DFT results

Calculations on NbMnCo in Imma with r2SCAN yield a number of electrons in occupied 4d states per Nb atom of 4.4, a DOS-weighted average of E − EF over occupied Nb 4d states of -2.27 eV, a number of electrons in occupied 3d states per Mn atom of 5.7, a DOS-weighted average of E − EF over occupied Mn 3d states of -2.77 eV, a number of electrons in occupied 3d states per Co atom of 7.8 and a DOS-weighted average of E − EF over occupied Co 3d states of -2.11 eV.
With r2SCAN+rVV10, we obtain for Cd1 Cs1 Pr1 Se3 in Cmcm a number of electrons in occupied 5p states per Cs atom of 6.0, a normalized first moment of the occupied Cs 5p projected density of states about the VBM of -7.76 eV, a number of electrons in occupied 5d states per Pr atom of 1.9, a number of electrons in occupied 4d states per Cd atom of 10, a normalized first moment of the occupied Cd 4d projected density of states about the VBM of -7.99 eV and a number of electrons in occupied 4p states per Se atom of 4.9.
Calculations on TiNb3Al2C2 in P3m1 with r2SCAN yield a number of electrons in occupied 3d states per Ti atom of 2.8, a DOS-weighted average of E − EF over occupied Ti 3d states of -2.46 eV, a number of electrons in occupied 4d states per Nb atom of 4.1, a DOS-weighted average of E − EF over occupied Nb 4d states of -3.11 eV, a number of electrons in occupied 3p states per Al atom of 2.2 and a DOS-weighted average of E − EF over occupied Al 3p states of -2.90 eV.
Calculations on La3Co2Ge3 in Cmcm with r2SCAN yield a number of electrons in occupied 5d states per La atom of 2.2, a DOS-weighted average of E − EF over occupied La 5d states of -2.13 eV, a number of electrons in occupied 4f states per La atom of 0.2, a DOS-weighted average of E − EF over occupied La 4f states of -1.49 eV, a number of electrons in occupied 3d states per Co atom of 7.7 and a DOS-weighted average of E − EF over occupied Co 3d states of -2.26 eV.